First-principles data

According to DFT (PBEsol), NbRuPtAl [P4mm] has a mean atomic volume of 14.7 Å³/atom.